TlRh(SO4)2 [C2/m]
functional: r2SCAN with spin–orbit coupling
energy separation of the spin-split valence bands: 0.00 meV
valence-band linear Rashba/Dresselhaus spin-splitting coefficient: 0.00 eV Å
conduction-band spin splitting: 0.00 meV
conduction band spin splitting parameter α_c: 0.00 eV Å

AlInP2(100) [zincblende (110)]/rubidium hexachloroplumbate (110)
functional: r2SCAN+rVV10 with HSE06 band edges
ΔE_v (AlInP2 relative to Rb2PbCl6): 1.85 eV
ΔE_c (AlInP2 relative to Rb2PbCl6): 1.76 eV

calcium oxide (100) deposited on calcium bromide (100)
functional: r2SCAN+rVV10
work of separation: 0.168 J/m²
minimum interfacial distance: 3.24 angstrom
interface dipole barrier: 0.000240 eV

Hf3SiO8 [P-43m]
functional: DFT-r2SCAN
bulk modulus B_0: 253 GPa

SrLuCuS3 [Cmcm], Lu on Sr's site, in the growth that favours it most
functional: r2SCAN with HSE06 band edges
defect formation enthalpy with the Fermi energy at midgap: 0.94 eV

NaAgS [Cmme]
functional: DFT (LDA)
remark: doubtful
directionally averaged hole effective mass (harmonic mean): 0.893 m0

BiO2 [P42/mnm], started as rutile
functional: RPA@r2SCAN
heat of formation: -1.0 eV/atom

BaMgBiF [P4/nmm], (102) surface, ending in MgF over Bi, from the bulk band edges
functional: r2SCAN+rVV10
surface electron affinity (EA): 2.4 eV